DFT results

We ran r2SCANh on ilmenite-type magnesium metastannate and found that its volume of the conventional unit cell (hexagonal axes) is 335.4 Å³, its number of atoms in the cell is 30 and its volume per atom is 11.18 Å³.
We ran WC on Nb3Au [Pm-3n] and found that its volume of the conventional unit cell (Z = 2) is 139.4 Å³.